{"formula": "HfSn2GeO8", "sg": "Cmm2", "xc": "DFT (r2SCAN)", "electron band mass [m₀]": 0.29}
{"formula": "Ba3CaTi4O12", "sg": "I4mm", "xc": "r²SCAN+rVV10", "G [GPa]": 77, "Young's modulus (Y) [GPa]": 191}
{"formula": "Pd2HfSb", "sg": "P6_3/mmc", "xc": "DFT (r2SCAN)", "DOS(E_F) [per eV per atom]": 0.55}
{"formula": "Cu2SCl", "sg": "P-4m2", "xc": "DFT (r2SCAN)", "plasma energy (minimum over polarisation directions) [eV]": 1.86, "intermediate principal plasma energy normalized to the largest": 1, "solar absorption efficiency of a flat surface [%]": 61, "plasmonic figure of merit −ε′/ε″ at 555 nm": 0.00, "reflectivity R(λ = 555 nm) [%]": 13}